Sb(0001) on Mo2C(101) (ζ-Fe2N structure) | r2SCAN+rVV10 | adhesion energy Wad (capped at twice the metal's surface energy): 0.601 J m-2 | wetting angle θ: 0 degrees | equilibrium interfacial distance d0: 1.99 Å
anti-K2NiF4-type Ca₄Bi₂O(001)/tetragonal SnO₂(110), lattice match 2 | r2SCAN+rVV10 with HSE06 band edges | valence band offset of Ca₄Bi₂O with respect to SnO₂: 4.29 eV | conduction band offset of Ca₄Bi₂O with respect to SnO₂: 2.36 eV